First-principles data

## rock-salt SrS (space group Fm-3m)
LDA results
volume of the unit cell: 206.9 Å³
number of formula units Z: 4
volume per atom: 25.86 Å³

## In4IrNi (space group P4/mmm, no. 123)
OFR2 results
unit cell volume: 121.3 Å³
number of formula units Z: 1

## BeSe (space group P-3m1)
rev-vdW-DF2 results
cell volume: 73.54 Å³
number of formula units Z: 2

## NiO3Y (space group P21/c, no. 14)
r²SCAN+U results
unit-cell volume: 212.0 Å³
number of formula units Z: 4